Calculated properties

1. Mo3NiPtN (P213): DFT (r2SCAN) unit-cell volume (24 atoms) 304.3 Å³
2. wurtzite cadmium oxide (#186): DFT (LDA) unit-cell volume (4 atoms) 61.88 Å³
3. H2Ca2O3 (#164): r2SCAN+rVV10 unit-cell volume (Z = 1) 82.23 Å³
4. Sr2PtAuIn12 (I4/mmm): r2SCAN+SOC unit-cell volume 840.5 Å³, number of formula units Z 2, volume per atom 26.26 Å³
5. Ir2PtTiSi4 (#6): DFT-PBEsol unit-cell volume (Z = 1) 118.2 Å³, volume per atom 14.77 Å³
6. SnBeCTe (#160): rev-vdW-DF2 unit-cell volume (hexagonal axes, 12 atoms) 217.5 Å³, volume per atom 18.12 Å³
7. ZnSe (zinc selenide): DFT-PBEsol unit-cell volume 179.2 Å³, number of atoms in the cell 8, volume per atom 22.40 Å³
8. CdSnPbTe3 (#44): PET-OMat-S (machine-learned potential) unit-cell volume (Z = 2) 389.7 Å³, volume per atom 32.47 Å³
9. BiCdCsBr6 (#163): PET-MAD-S 1.6 (machine-learned potential) unit-cell volume 750.0 Å³, number of atoms in the cell 18, volume per atom 41.67 Å³
10. GeSi3 (#26): Tersoff (force field) unit-cell volume 165.1 Å³, number of atoms in the cell 8, volume per atom 20.64 Å³
11. Ir2Ru (#194): DFT (r2SCAN) unit-cell volume (Z = 2) 83.88 Å³
12. TlSiTe3 (#148): DFT (r2SCAN) unit-cell volume (hexagonal axes, 30 atoms) 1001 Å³
13. AgPtAc2 (#26): DFT (r2SCAN) unit-cell volume 236.2 Å³, number of formula units Z 2
14. AlGaP2 (#115): DFT-PBEsol unit-cell volume 162.3 Å³, number of atoms in the cell 8
15. α-tin monosulfide: PET-OMat-S (machine-learned potential) unit-cell volume 205.5 Å³, number of formula units Z 4
16. PtNiSi2 (Pm): DFT-PBE unit-cell volume 222.8 Å³, number of atoms in the cell 16